Computed values

When a disordered solid solution of Sc₂Ge₀.₂Si₁.₈O₇ [C2/m] is calculated with DFT-HSE06, the calculated band gap with spin-orbit coupling is 6.40 eV, the calculated least direct gap is 6.59 eV and the calculated gap bowing is 0.08 eV.